monoclinic C$_{3}$Sc$_{4}$Si$_{3}$W$_{2}$ (space group #15) | r²SCAN | mean atoms-in-molecules (AIM) charge on Sc: 1.61 e | mean atoms-in-molecules (AIM) charge on W: 1.02 e | mean atoms-in-molecules (AIM) charge on Si: -0.95 e | mean atoms-in-molecules (AIM) charge on C: -1.87 e
orthorhombic potassium lithium thorium telluride (KLiThTe$_{3}$) (space group #63) | r2SCAN+rVV10 | mean atoms-in-molecules (AIM) charge on K: 0.82 e | mean atoms-in-molecules (AIM) charge on Li: 0.87 e | mean atoms-in-molecules (AIM) charge on Th: 2.05 e | mean atoms-in-molecules (AIM) charge on Te: -1.25 e
Ba4Ta2WO12 (space group R3m) | r²SCAN | mean atoms-in-molecules (AIM) charge on Ba: 1.62 e | mean atoms-in-molecules (AIM) charge on Ta: 2.94 e | mean atoms-in-molecules (AIM) charge on W: 3.06 e | mean atoms-in-molecules (AIM) charge on O: -1.28 e
In3ZrCl7 (space group Cm) | r2SCAN+rVV10 | mean atoms-in-molecules (AIM) charge on In: 0.82 e | mean atoms-in-molecules (AIM) charge on Zr: 2.43 e | mean atoms-in-molecules (AIM) charge on Cl: -0.70 e
TlMoO2F3 (space group Imma) | r2SCAN+rVV10 | mean atoms-in-molecules (AIM) charge on Tl: 0.92 e | mean atoms-in-molecules (AIM) charge on Mo: 2.92 e | mean atoms-in-molecules (AIM) charge on O: -0.86 e | mean atoms-in-molecules (AIM) charge on F: -0.71 e
hexagonal Rh$_{9}$Sb$_{3}$Si$_{2}$Y$_{3}$ (space group #189) | r²SCAN | mean atoms-in-molecules (AIM) charge on Y: 1.75 e | mean atoms-in-molecules (AIM) charge on Rh: -0.80 e | mean atoms-in-molecules (AIM) charge on Si: 0.55 e | mean atoms-in-molecules (AIM) charge on Sb: 0.28 e
orthorhombic Sr-Au compound Sr$_{3}$Au$_{11}$ (space group #71) | r²SCAN | mean atoms-in-molecules (AIM) charge on Sr: 1.49 e | mean atoms-in-molecules (AIM) charge on Au: -0.41 e
rhombohedral Sc-Ni-Ir compound Sc$_{4}$NiIr$_{2}$ (space group #166) | r²SCAN | mean atoms-in-molecules (AIM) charge on Sc: 1.52 e | mean atoms-in-molecules (AIM) charge on Ni: -0.93 e | mean atoms-in-molecules (AIM) charge on Ir: -2.58 e
orthorhombic barium lanthanum nickel germanide (BaLaNi$_{2}$Ge$_{4}$) (space group #38) | r²SCAN | mean atoms-in-molecules (AIM) charge on Ba: 1.19 e | mean atoms-in-molecules (AIM) charge on La: 1.53 e | mean atoms-in-molecules (AIM) charge on Ni: -0.39 e | mean atoms-in-molecules (AIM) charge on Ge: -0.49 e
rhombohedral O$_{4}$Pa$_{2}$Te (space group #166) | r²SCAN | mean atoms-in-molecules (AIM) charge on Pa: 2.82 e | mean atoms-in-molecules (AIM) charge on O: -1.21 e | mean atoms-in-molecules (AIM) charge on Te: -0.79 e
tetragonal Ba-Mg-Ag compound Ba$_{5}$MgAg$_{4}$ (space group #123) | r²SCAN | mean atoms-in-molecules (AIM) charge on Ba: 1.09 e | mean atoms-in-molecules (AIM) charge on Mg: -0.80 e | mean atoms-in-molecules (AIM) charge on Ag: -1.16 e
LaYGa6 (space group P-6m2) | r²SCAN | mean atoms-in-molecules (AIM) charge on La: 1.35 e | mean atoms-in-molecules (AIM) charge on Y: 1.62 e | mean atoms-in-molecules (AIM) charge on Ga: -0.50 e
Sc2ZrIr2 (space group P-3m1) | r²SCAN | mean atoms-in-molecules (AIM) charge on Sc: 1.55 e | mean atoms-in-molecules (AIM) charge on Zr: 1.60 e | mean atoms-in-molecules (AIM) charge on Ir: -2.35 e
ThMo6S8 (space group R-3) | r²SCAN | mean atoms-in-molecules (AIM) charge on Th: 2.38 e | mean atoms-in-molecules (AIM) charge on Mo: 0.95 e | mean atoms-in-molecules (AIM) charge on S: -1.01 e
monoclinic calcium vanadium sulfide (CaV$_{4}$S$_{8}$) (space group #8) | r²SCAN | mean atoms-in-molecules (AIM) charge on Ca: 1.55 e | mean atoms-in-molecules (AIM) charge on V: 1.56 e | mean atoms-in-molecules (AIM) charge on S: -0.97 e
orthorhombic rubidium silver bismuth arsenide (Rb$_{4}$Ag$_{2}$BiAs) (space group #38) | r2SCAN+rVV10 | mean atoms-in-molecules (AIM) charge on Rb: 0.72 e | mean atoms-in-molecules (AIM) charge on Ag: -0.30 e | mean atoms-in-molecules (AIM) charge on Bi: -1.08 e | mean atoms-in-molecules (AIM) charge on As: -1.19 e
monoclinic cesium lanthanum actinium oxide (Cs$_{3}$LaAc$_{2}$O$_{6}$) (space group #12) | r²SCAN | mean atoms-in-molecules (AIM) charge on Cs: 0.79 e | mean atoms-in-molecules (AIM) charge on La: 2.06 e | mean atoms-in-molecules (AIM) charge on Ac: 2.18 e | mean atoms-in-molecules (AIM) charge on O: -1.46 e
tetragonal gadolinium rhodium boride (GdRh$_{4}$B$_{4}$) (space group #137) | r²SCAN | mean atoms-in-molecules (AIM) charge on Gd: 1.72 e | mean atoms-in-molecules (AIM) charge on Rh: -0.31 e | mean atoms-in-molecules (AIM) charge on B: -0.12 e
tetragonal Nb-V-Pd compound Nb$_{6}$VPd (space group #139) | r²SCAN | mean atoms-in-molecules (AIM) charge on Nb: 0.19 e | mean atoms-in-molecules (AIM) charge on V: 0.24 e | mean atoms-in-molecules (AIM) charge on Pd: -1.39 e
monoclinic uranium iron arsenide (UFeAs) (space group #12) | r²SCAN | mean atoms-in-molecules (AIM) charge on U: 1.31 e | mean atoms-in-molecules (AIM) charge on Fe: -0.19 e | mean atoms-in-molecules (AIM) charge on As: -1.12 e
orthorhombic BiFe$_{2}$CmO$_{6}$ (space group #26) | r2SCAN+U | mean atoms-in-molecules (AIM) charge on Bi: 1.96 e | mean atoms-in-molecules (AIM) charge on Fe: 1.89 e | mean net Bader charge per curium atom: 2.13 e | mean atoms-in-molecules (AIM) charge on O: -1.31 e
RbLiMoCl6 (space group C2) | r2SCAN+U+rVV10 | mean atoms-in-molecules (AIM) charge on Rb: 0.89 e | mean atoms-in-molecules (AIM) charge on Li: 0.91 e | mean atoms-in-molecules (AIM) charge on Mo: 2.03 e | mean atoms-in-molecules (AIM) charge on Cl: -0.64 e
BaScMgSn2 (space group I-4m2) | r²SCAN | mean atoms-in-molecules (AIM) charge on Ba: 1.25 e | mean atoms-in-molecules (AIM) charge on Sc: 1.40 e | mean atoms-in-molecules (AIM) charge on Mg: 1.42 e | mean atoms-in-molecules (AIM) charge on Sn: -2.03 e
cubic La-Pt-In compound La$_{4}$PtIn (space group #216) | r²SCAN | mean atoms-in-molecules (AIM) charge on La: 0.86 e | mean atoms-in-molecules (AIM) charge on Pt: -2.15 e | mean atoms-in-molecules (AIM) charge on In: -1.25 e
tetragonal Ni-Pt-Au compound Ni$_{2}$PtAu (space group #129) | r²SCAN | mean atoms-in-molecules (AIM) charge on Ni: 0.31 e | mean atoms-in-molecules (AIM) charge on Pt: -0.43 e | mean atoms-in-molecules (AIM) charge on Au: -0.19 e
Zr2Pt2Cu2InAl (space group P-4m2) | r²SCAN | mean atoms-in-molecules (AIM) charge on Zr: 1.67 e | mean atoms-in-molecules (AIM) charge on Pt: -2.11 e | mean atoms-in-molecules (AIM) charge on Cu: -0.47 e | mean atoms-in-molecules (AIM) charge on In: 0.26 e | mean atoms-in-molecules (AIM) charge on Al: 1.56 e